Simulation summary

NbMnAs (P-62m, #189) by r2SCAN (remark: metallic, and in good metals electrons carry most of the heat) => K/G 1.86, longitudinal sound velocity v_L 5.62 km s⁻¹, shear wave velocity 3.14 km s⁻¹, average sound speed v_avg 3.50 km s⁻¹, Debye temperature 421 K, minimum lattice thermal conductivity 1.1 W/(m·K)
SrHfV2O8 (C2/m, #12) by r2SCAN => K/G 1.77, longitudinal sound velocity v_L 4.76 km s⁻¹, shear wave velocity 2.71 km s⁻¹, average sound speed v_avg 3.01 km s⁻¹, Debye temperature 361 K, minimum lattice thermal conductivity 0.92 W/(m·K)
Pd3B (Imm2, #44) by r2SCAN (remark: metallic, and in good metals electrons carry most of the heat) => K/G 4.05, longitudinal sound velocity v_L 4.67 km s⁻¹, shear wave velocity 2.01 km s⁻¹, average sound speed v_avg 2.28 km s⁻¹, Debye temperature 287 K, minimum lattice thermal conductivity 0.87 W/(m·K)
CoRh2 (Cm) by r2SCAN (remark: metallic, and in good metals electrons carry most of the heat) => K/G 2.18, longitudinal sound velocity v_L 5.89 km s⁻¹, shear wave velocity 3.14 km s⁻¹, average sound speed v_avg 3.51 km s⁻¹, Debye temperature 444 K, minimum lattice thermal conductivity 1.2 W/(m·K)
EuPt4In (F-43m, #216) by r2SCAN (remark: metallic, and in good metals electrons carry most of the heat) => K/G 2.86, longitudinal sound velocity v_L 3.88 km s⁻¹, shear wave velocity 1.89 km s⁻¹, average sound speed v_avg 2.13 km s⁻¹, Debye temperature 239 K, minimum lattice thermal conductivity 0.61 W/(m·K)
HfZr2Ni2Pd2As4 (Pm, #6) by r2SCAN (remark: metallic, and in good metals electrons carry most of the heat) => K/G 2.23, longitudinal sound velocity v_L 5.03 km s⁻¹, shear wave velocity 2.67 km s⁻¹, average sound speed v_avg 2.98 km s⁻¹, Debye temperature 344 K, minimum lattice thermal conductivity 0.87 W/(m·K)
ScZr3Fe8 (R3m, #160) by r2SCAN (remark: metallic, and in good metals electrons carry most of the heat) => K/G 1.62, longitudinal sound velocity v_L 5.82 km s⁻¹, shear wave velocity 3.38 km s⁻¹, average sound speed v_avg 3.76 km s⁻¹, Debye temperature 455 K, minimum lattice thermal conductivity 1.2 W/(m·K)
BaPdPtAl (R3m, #160) by r2SCAN (remark: metallic, and in good metals electrons carry most of the heat) => K/G 2.51, longitudinal sound velocity v_L 3.48 km s⁻¹, shear wave velocity 1.77 km s⁻¹, average sound speed v_avg 1.99 km s⁻¹, Debye temperature 206 K, minimum lattice thermal conductivity 0.48 W/(m·K)